AuNaGeTe3 (space group P21/m) by r2SCAN+rVV10 -> bandgap calculated with spin–orbit coupling (SOC) 0.00 eV
RhNiBaGe2 (space group I-4m2) by r2SCAN meta-GGA -> mean atomic volume 21 A^3/atom